First-principles data

r2SCAN+rVV10 gives RbPbZnBr5 (C2/c) a theoretical minimum vertical band gap in the presence of SOC of 2.88 eV.

optB88-vdW gives δ-Pd₂Al₃ a mean atomic volume of 16.3 Å^3/atom.

r2SCAN gives AgMgRuF₆ (P3̄1c) a m*_DOS (electrons) of 10 m_0, an effective density of states at the conduction band edge at 300 K of 8.4e+20 per cm³, an energy separation to the next conduction band of the same spin of 0.00 eV, an energy offset to the CBM of the other spin channel of 1.38 eV, a hole effective mass mh* of 9.6 m_0 and a valence-band density-of-states effective mass of 9.4 m_0.

HSE06+SOC gives negative charge carriers (e⁻) in Bi₂MgO₄ (C2/m) a Seebeck coefficient S at T = 600 K and doping concentration 1e+18 cm⁻³ of -522 μV/K, a Seebeck coefficient S at T = 600 K and doping concentration 1e+19 cm⁻³ of -326 μV/K, a Seebeck coefficient S at T = 600 K and doping concentration 1e+20 cm⁻³ of -146 μV/K and a Seebeck coefficient S at T = 600 K and doping concentration 1e+21 cm⁻³ of -55 μV/K.